First-principles data

BaCaTiSe4 (P21/m) by GGA-PBEsol -> unit cell volume (14 atoms) 392.2 Å³
Pd₆GeSi₂ (P-62m) by SevenNet-0 (machine-learned potential) (remark: doubtful: it relaxed to a cell whose proportions differ from the given one's by over 8%) -> unit cell volume (9 atoms) 134.6 Å³
C30H48O2 (P-1) by r2SCAN+rVV10 -> unit cell volume (80 atoms) 614.4 Å³
AuCuSn₂ (P-3m1) by GGA-PBE -> unit cell volume (4 atoms) 85.82 Å³
Sc₄Sb₂PTe (P4/mmm) by PET-OMAD-S (machine-learned potential) -> unit cell volume 183.0 Å³, number of formula units Z 1, volume per atom 22.88 Å³
MnInHfS₃ (Cmcm) by r²SCAN -> unit cell volume 502.1 Å³, number of formula units Z 4
WSeTe (P-6m2) by DFT-LDA -> unit cell volume 130.0 Å³, number of atoms in the cell 6, volume per atom 21.66 Å³
K₅AgO₂Po (P4/mmm) by optB88-vdW -> unit cell volume 273.3 Å³, number of atoms in the cell 9
InB₅As₆ (Pm) by GGA-PBEsol -> unit cell volume 188.1 Å³, number of formula units Z 1, volume per atom 15.67 Å³
InGa₂Al₂AsP₄ (Cm) by MACE-MPA-0 (machine-learned potential) -> unit cell volume (20 atoms) 448.0 Å³, volume per atom 22.40 Å³
Sc₂ZrPt₃ (Immm) by SevenNet-l3i5 (machine-learned potential) -> unit cell volume 231.1 Å³, number of formula units Z 2
TiV₃N₄ (Pm-3m) by GGA-PBEsol -> unit cell volume (Z = 1) 69.35 Å³
In₃AsP₂ (P4mm) by GFN1-xTB (tight binding) -> unit cell volume 121.2 Å³, number of formula units Z 1
CuAgBi (P6₃mc) by GGA-PBEsol -> unit cell volume (Z = 2) 123.1 Å³
Ce₂GeAt₂ (P-3m1) by r2SCAN+rVV10 -> unit cell volume 189.1 Å³, number of atoms in the cell 5, volume per atom 37.81 Å³
TiTa₂W₃ (Amm2) by EAM (force field) -> unit cell volume (12 atoms) 201.2 Å³, volume per atom 16.77 Å³